{"compound": "Li3CuS8", "space_group": "R-3, rhombohedral", "method": "DFT-r2SCAN", "unit cell volume (hexagonal axes) [Å³]": 628.6, "number of atoms in the cell": 36}
{"compound": "ordered MoGe0.5Si1.5", "space_group": "Aem2, orthorhombic", "method": "DFT-PBE", "unit cell volume (24 atoms) [Å³]": 339.0}
{"compound": "Zr4NbPd3", "space_group": "P4/mmm", "method": "r²SCAN+D3(BJ)", "unit cell volume [Å³]": 148.8, "number of formula units Z": 1}
{"compound": "RbAuF4", "space_group": "P4/mmm", "method": "MACE-MPA-0 (machine-learned potential)", "unit cell volume (6 atoms) [Å³]": 119.5}